Simulation summary

Task: estimate the SG4 result for ilmenite-type TiZnO3.
Answer: unit cell volume (hexagonal axes) 308.2 Å³ and number of atoms in the cell 30

Task: estimate the PBE+rVV10L result for C15 Mo2Zr.
Answer: unit cell volume (24 atoms) 437.3 Å³